We ran PET-MAD-S 1.6 (machine-learned potential) on rhombohedral In$_2$CO (R$\bar{3}$m, no. 166) and found that its volume of the conventional unit cell (hexagonal axes, 24 atoms) is 354.0 Å³ and its volume per atom is 14.75 Å³.

When orthorhombic yttrium molybdenum boride YMoB$_4$ (Pbam, no. 55) is calculated with DFT (r2SCAN), the unit cell volume (24 atoms) is 253.9 Å³ and the volume per atom is 10.58 Å³.

We ran DFT-PBE on wurtzite InN (P63mc) and found that its cell volume V (Z = 2) is 65.85 Å³.

We ran PET-OMAD-S (machine-learned potential) on trigonal Al-W compound Al$_4$W$_5$ (P$\bar{3}$m1, no. 164) and found that its unit-cell volume is 136.7 Å³ and its number of formula units Z is 1.

We ran r²SCAN+U on monoclinic sodium lithium neptunium oxide Na$_2$Li$_2$NpO$_4$ (C2/m, no. 12) and found that its unit cell volume is 240.1 Å³, its number of atoms in the cell is 18 and its volume per atom is 13.34 Å³.

When rhombohedral lithium lutetium oxide LiLuO$_2$ (R$\bar{3}$m, no. 166) is calculated with DFT (r2SCAN), the cell volume V (hexagonal axes, Z = 3) is 138.0 Å³.

We ran DFT (r2SCAN) on hexagonal calcium carbide CaC$_6$ (P6$_3$/mmc, no. 194) and found that its unit-cell volume is 144.3 Å³ and its number of formula units Z is 2.

We ran MACE-MPA-0+D3(BJ) (machine-learned potential) on rhombohedral strontium calcium scandium oxide SrCa$_2$Sc$_4$O$_9$ (R32, no. 155) and found that its cell volume V (hexagonal axes, Z = 3) is 635.4 Å³.